Calculated properties

NaBiSe₂ [No. 166] was studied in mBEEF, where its cell volume (hexagonal axes) equals 321.6 Å³, its number of formula units Z equals 3 and its volume per atom equals 26.80 Å³.

Within r2SCAN, AgAlO₂ [No. 194] is found to have a unit-cell volume (8 atoms) of 88.08 Å³.

B₃NSb₂ [No. 156] was studied in PET-OMAD-S (machine-learned potential), where its cell volume equals 168.9 Å³ and its number of formula units Z equals 2.

Co3Cu2NiAl6 [Pm] was studied in EAM (force field), where its unit cell volume (Z = 1) equals 159.5 Å³ and its volume per atom equals 13.29 Å³.

ZnPdAl₂ [No. 225] was studied in PBE, where its unit cell volume equals 240.5 Å³, its number of formula units Z equals 4 and its volume per atom equals 15.03 Å³.

Within SevenNet-0 (machine-learned potential), Mn₂NbS₄ [No. 12] is found to have a unit cell volume (Z = 2) of 221.5 Å³.

Within r2SCAN+rVV10, B2 ThTe is found to have a volume of the unit cell of 56.86 Å³ and a number of formula units Z of 1.

KAgFeSe2 [I-4m2] was studied in r2SCAN, where its unit cell volume (10 atoms) equals 246.4 Å³ and its volume per atom equals 24.64 Å³.

Hg₂ZnTe₃ [No. 44] was studied in Stillinger-Weber (force field), where its unit cell volume (12 atoms) equals 381.8 Å³.

Si-II was studied in PET-OMat-S (machine-learned potential), where its volume of the unit cell (4 atoms) equals 61.22 Å³.

Within r2SCAN, NaLiBaMgP₂ [No. 26] is found to have a conventional cell volume (12 atoms) of 273.7 Å³ and a volume per atom of 22.81 Å³.

Within r2SCAN+rVV10, GeNbSbO5 [P21/c] is found to have a volume of the unit cell of 457.0 Å³ and a number of formula units Z of 4.

BaPdBi [No. 198] was studied in r2SCAN, where its volume of the unit cell equals 387.2 Å³, its number of formula units Z equals 4 and its volume per atom equals 32.27 Å³.

Within PBEsol, Hg₂PoTe [No. 123] is found to have a unit cell volume (Z = 1) of 112.6 Å³.

Within PBEsol, WPd₃ [No. 139] is found to have a unit cell volume (8 atoms) of 116.4 Å³.

TiN [I4/mmm] was studied in MACE-MPA-0 (machine-learned potential), where its unit-cell volume (4 atoms) equals 38.11 Å³.

Ta3O2 [Aem2] was studied in HSE06, where its cell volume V (Z = 8) equals 567.6 Å³ and its volume per atom equals 14.19 Å³.

Within PBE, Ca2IrAu [Fm-3m] is found to have a unit cell volume of 348.6 Å³, a number of atoms in the cell of 16 and a volume per atom of 21.79 Å³.

ScIrZn₂ [No. 139] was studied in PET-OMAD-S (machine-learned potential), where its unit cell volume (8 atoms) equals 118.7 Å³ and its volume per atom equals 14.83 Å³.

Within PET-OMat-S (machine-learned potential), Mg₂Sc₃Ni₂ [No. 65] is found to have a conventional cell volume of 275.5 Å³ and a number of formula units Z of 2.

Within r2SCAN+rVV10, In3Sn2As3 [R3m] is found to have a unit cell volume (hexagonal axes) of 716.4 Å³ and a number of formula units Z of 3.

Co₃GeSi₅ [No. 129] was studied in r2SCAN, where its unit cell volume equals 230.6 Å³, its number of atoms in the cell equals 18 and its volume per atom equals 12.81 Å³.

VCrPt₆ [No. 123] was studied in LDA, where its unit cell volume equals 113.1 Å³ and its number of formula units Z equals 1.

Within r2SCAN, Mg7Ge9O24 [R3] is found to have a cell volume V (hexagonal axes, 120 atoms) of 1194 Å³.

V₂Ni₅Ir [No. 55] was studied in r2SCAN, where its unit cell volume (16 atoms) equals 183.7 Å³.

Within r2SCAN, InGaAs₂ [No. 112] is found to have a cell volume of 407.8 Å³ and a number of formula units Z of 4.

Sr₂ScAuO₆ [No. 225] was studied in Hartree-Fock, where its unit cell volume equals 521.4 Å³ and its number of atoms in the cell equals 40.

Within PBEsol, LiAg2Sn [P4/mmm] is found to have a unit cell volume of 70.31 Å³ and a number of atoms in the cell of 4.

Within r2SCAN, Mg₂HF₃ [No. 38] is found to have a cell volume V (Z = 2) of 128.4 Å³.

KCu4S3 [P4/mmm] was studied in r2SCAN+rVV10, where its conventional cell volume equals 135.0 Å³ and its number of formula units Z equals 1.

Li4PtCdGe2 [R3m] was studied in r2SCAN, where its volume of the unit cell (hexagonal axes) equals 358.1 Å³, its number of atoms in the cell equals 24 and its volume per atom equals 14.92 Å³.

Within PBEsol, Ti₃WPt₂ [No. 123] is found to have a cell volume V (Z = 1) of 92.26 Å³.